First-principles data

Crystal; Symmetry; Case; Functional; Remark; Result
Cu2HfTe2S; C2/m, no. 12; Te_S defect, in the growth environment that most promotes this defect; r2SCAN with HSE06 band edges; Its formation energy is below zero at every Fermi level, so either the crystal takes up this defect in bulk, or a competing phase that would limit it isn't listed; defect formation energy at the valence band maximum (q = 0) -0.19 eV
ZnGeAsP; Cc, no. 9; V_Zn defect, in the growth environment that most promotes this defect; r2SCAN with HSE06 band edges; further charges may be stable; "defect formation energy at the valence band maximum (q = 0) 2.35 eV; defect formation energy at the valence band maximum (q = -2) 2.87 eV"
Ga4TiO8; C2/m, no. 12; Ga_i defect, in the growth environment that most promotes this defect; r2SCAN with HSE06 band edges; further charges may be stable; "defect formation energy at the valence band maximum (q = +3) -8.00 eV; defect formation energy at the valence band maximum (q = +2) -4.67 eV; defect formation energy at the valence band maximum (q = +1) -1.68 eV"
BiSb3Te6; R-3m; Te vacancy, site 18h at 0.16 0.84 0.12, in the growth that favours it most; r2SCAN+rVV10 with HSE06 band edges; further charges may be stable; "defect formation energy at the valence band maximum (q = +2) 1.17 eV; defect formation energy at the valence band maximum (q = +1) 1.46 eV; defect formation energy at the valence band maximum (q = 0) 1.51 eV; defect formation energy at the valence band maximum (q = -2) 1.77 eV"
zinc-blende GaP; F-43m; Sn on Ga's site, in the growth that favours it most; r2SCAN with HSE06 band edges; further charges may be stable; "defect formation energy at the valence band maximum (q = +1) -0.65 eV; defect formation energy at the valence band maximum (q = -1) 3.72 eV"
roquesite (CuInS2); -; In_S defect, in the growth environment that most promotes this defect; r2SCAN with HSE06 band edges; -; "defect formation energy at the valence band maximum (q = +1) 1.05 eV; defect formation energy at the valence band maximum (q = 0) 2.10 eV; defect formation energy at the valence band maximum (q = -1) 3.53 eV"
Lu6WO12; R-3; interstitial H, in the growth that favours it most; r2SCAN with HSE06 band edges; -; "defect formation energy at the valence band maximum (q = +1) -1.66 eV; defect formation energy at the valence band maximum (q = 0) 1.63 eV; defect formation energy at the valence band maximum (q = -1) 5.25 eV"
SrLaMgTaO6; Pc; Li on Mg's site, in the growth that favours it most; r2SCAN with HSE06 band edges; further charges may be stable; "defect formation energy at the valence band maximum (q = 0) 1.65 eV; defect formation energy at the valence band maximum (q = -1) 2.62 eV"
C10Cl8; P21/c, no. 14; H_i defect, μi fixed by the host's decomposition phases; r2SCAN+rVV10 with HSE06 band edges; -; "defect formation energy at the valence band maximum (q = +1) 0.76 eV; defect formation energy at the valence band maximum (q = 0) 1.01 eV; defect formation energy at the valence band maximum (q = -1) 2.54 eV"
CaCdSn2Se4; P2/m, no. 10; Cd_Sn defect, 1f (0, 0.5, 0.5), growth limit minimizing the defect's ΔHf; r2SCAN+rVV10 with HSE06 band edges; Its formation energy is below zero at every Fermi level, so either the crystal takes up this defect in bulk, or a competing phase that would limit it isn't listed; defect formation energy at the valence band maximum (q = 0) -0.12 eV
ordered ZnSe0.25S0.75; P-43m, no. 215; Se_Zn defect, in the growth environment that most promotes this defect; r2SCAN with HSE06 band edges; -; "defect formation energy at the valence band maximum (q = +2) 1.06 eV; defect formation energy at the valence band maximum (q = +1) 1.40 eV; defect formation energy at the valence band maximum (q = 0) 2.18 eV; defect formation energy at the valence band maximum (q = -1) 4.28 eV; defect formation energy at the valence band maximum (q = -2) 6.49 eV"
CuPt-ordered Ga0.5Al0.5As; -; Ga_Al defect, in the growth environment that most promotes this defect; r2SCAN with HSE06 band edges; -; defect formation energy at the valence band maximum (q = 0) -0.02 eV
RuAsP; Pmn21, no. 31; V_P defect, in the growth environment that most promotes this defect; r2SCAN with HSE06 band edges; -; "defect formation energy at the valence band maximum (q = -1) 3.76 eV; defect formation energy at the valence band maximum (q = -2) 4.71 eV; defect formation energy at the valence band maximum (q = -3) 5.83 eV"
Mg3ZnO4; Pm-3m; Al on Mg's site, in the growth that favours it most; r2SCAN with HSE06 band edges; -; "defect formation energy at the valence band maximum (q = +1) -1.72 eV; defect formation energy at the valence band maximum (q = 0) 2.46 eV"
MgPdPt2O6; Cmmm, no. 65; N_O defect, Wyckoff position 8p (0.21, 0.37, 0), chemical potentials set by the decomposition phases; r2SCAN with HSE06 band edges; -; "defect formation energy at the valence band maximum (q = +1) 2.42 eV; defect formation energy at the valence band maximum (q = 0) 2.58 eV; defect formation energy at the valence band maximum (q = -1) 3.77 eV"
ordered W0.5Mo0.5O3; Amm2, no. 38; N_O defect, at (0.5, 0.24, 0.34), Wyckoff 4e, for the growth condition that minimizes the defect's E_f; r2SCAN with HSE06 band edges; -; "defect formation energy at the valence band maximum (q = 0) 4.51 eV; defect formation energy at the valence band maximum (q = -1) 5.70 eV"
bismuthinite (Bi2S3); -; H_i defect, in the growth environment that most promotes this defect; r2SCAN+rVV10 with HSE06 band edges; -; "defect formation energy at the valence band maximum (q = +1) -0.46 eV; defect formation energy at the valence band maximum (q = -1) 2.95 eV"
Ga2Te5; Cmc21, no. 36; I_Te defect, lattice site 4a (0 0.14 0.57), growth environment most favourable for its incorporation; r2SCAN+rVV10 with HSE06 band edges; -; "defect formation energy at the valence band maximum (q = +1) 0.48 eV; defect formation energy at the valence band maximum (q = 0) 1.71 eV; defect formation energy at the valence band maximum (q = -1) 2.56 eV"
ordered In0.25Al0.75P; P-43m, no. 215; V_In defect, in the growth environment that most promotes this defect; r2SCAN with HSE06 band edges; further charges may be stable; "defect formation energy at the valence band maximum (q = +3) 1.18 eV; defect formation energy at the valence band maximum (q = +2) 2.14 eV; defect formation energy at the valence band maximum (q = +1) 3.03 eV; defect formation energy at the valence band maximum (q = 0) 3.87 eV; defect formation energy at the valence band maximum (q = -1) 4.83 eV; defect formation energy at the valence band maximum (q = -2) 6.18 eV"
Sr2GeSe4; Ama2, no. 40; Sr_i defect, in the growth environment that most promotes this defect; r2SCAN+rVV10 with HSE06 band edges; further charges may be stable; defect formation energy at the valence band maximum (q = +2) -1.17 eV
Bi4GeTe7; P-3m1, no. 164; V_Te defect, 2d position, fractional coordinates 1/3, 2/3, 0.65, growth conditions that best promote this defect; r2SCAN+rVV10 with HSE06 band edges; further charges may be stable; "defect formation energy at the valence band maximum (q = 0) 1.51 eV; defect formation energy at the valence band maximum (q = -1) 2.29 eV; defect formation energy at the valence band maximum (q = -2) 2.89 eV"
Al2S3; I41/amd, no. 141; Be_Al defect, at (0, 0.25, 0.2), Wyckoff 8e, for the growth condition that minimizes the defect's E_f; r2SCAN with HSE06 band edges; further charges may be stable; "defect formation energy at the valence band maximum (q = +1) 1.96 eV; defect formation energy at the valence band maximum (q = 0) 1.02 eV; defect formation energy at the valence band maximum (q = -1) 1.56 eV"
half-Heusler NbRuSb; F-43m; Sb vacancy, in the growth that favours it most; r2SCAN with HSE06 band edges; -; defect formation energy at the valence band maximum (q = +1) 4.03 eV
Ba2NH; R-3m; interstitial N, in the growth that favours it most; r2SCAN with HSE06 band edges; further charges may be stable; defect formation energy at the valence band maximum (q = -3) 6.03 eV
In6TeO12; R-3, no. 148; Te_In defect, in the growth environment that most promotes this defect; r2SCAN with HSE06 band edges; further charges may be stable; "defect formation energy at the valence band maximum (q = +3) -5.61 eV; defect formation energy at the valence band maximum (q = +2) -3.68 eV; defect formation energy at the valence band maximum (q = +1) -1.91 eV"
beta-Ga2O3; C2/m, no. 12; Sb_Ga defect, 4i site, fractional coordinates 0.34, 0, 0.19, growth regime where this defect forms most readily; r2SCAN with HSE06 band edges; -; "defect formation energy at the valence band maximum (q = +2) -4.81 eV; defect formation energy at the valence band maximum (q = 0) 2.18 eV"
Ca4GeP4; P42/nmc, no. 137; O_P defect, in the growth environment that most promotes this defect; r2SCAN with HSE06 band edges; -; "defect formation energy at the valence band maximum (q = +1) 1.07 eV; defect formation energy at the valence band maximum (q = 0) 1.65 eV; defect formation energy at the valence band maximum (q = -1) 2.36 eV"
AsS2; P21, no. 4; V_S defect, lattice site 2a (0.4 0.82 0.25), growth environment most favourable for its incorporation; r2SCAN+rVV10 with HSE06 band edges; "further charges may be stable; From another starting structure this defect rearranged the whole cell, so a lower form exists, its energies are upper limits, and its levels may be wrong"; "defect formation energy at the valence band maximum (q = 0) 0.20 eV; defect formation energy at the valence band maximum (q = -2) 4.27 eV"
C6H7BrO3; P212121, no. 19; F_O defect, 4a position, fractional coordinates 0.18, 0.53, 0.74, equilibrated with the crystal's decomposition phases; r2SCAN+rVV10 with HSE06 band edges; Its formation energy is below zero at every Fermi level, so either the crystal takes up this defect in bulk, or a competing phase that would limit it isn't listed; "defect formation energy at the valence band maximum (q = +1) -2.76 eV; defect formation energy at the valence band maximum (q = 0) -0.32 eV; defect formation energy at the valence band maximum (q = -1) 3.46 eV"
ordered AgInTe0.5Se1.5; C2, no. 5; Se_Te defect, in the growth environment that most promotes this defect; r2SCAN+rVV10 with HSE06 band edges; -; defect formation energy at the valence band maximum (q = 0) -0.01 eV
Ba2ZnBi2; Ibam; Zn vacancy, in the growth that favours it most; r2SCAN+rVV10 with HSE06 band edges; -; "defect formation energy at the valence band maximum (q = 0) 0.65 eV; defect formation energy at the valence band maximum (q = -1) 0.66 eV; defect formation energy at the valence band maximum (q = -2) 0.71 eV"
Sr2YAg5S6; C2/m, no. 12; Sr_Ag defect, lattice site 2a (0 0 0), growth environment most favourable for its incorporation; r2SCAN with HSE06 band edges; further charges may be stable; "defect formation energy at the valence band maximum (q = +1) 0.14 eV; defect formation energy at the valence band maximum (q = -1) 4.45 eV"